Q: What does PBE force theorem, mean field give for the potassium manganese antimonide KMn4Sb3 (P4/mmm, No. 123) (transition: Néel)?
A: The Néel point from molecular-field theory with force-theorem exchange constants is 578 K.

Task: estimate the PBE force theorem, mean field result for Rb2MnGeCl6 (Fm-3m) (transition: Néel).
Answer: Néel point from molecular-field theory with force-theorem exchange constants 51 K

Task: estimate the PBE force theorem, mean field result for the sodium manganese antimonide NaMnSb (P4/nmm, No. 129) (transition: Néel).
Answer: Néel point from molecular-field theory with force-theorem exchange constants 791 K

Task: estimate the PBE force theorem, mean field result for intermetallic VCo2Zn (Fm-3m, No. 225) (transition: Néel).
Answer: Néel point from molecular-field theory with force-theorem exchange constants 253 K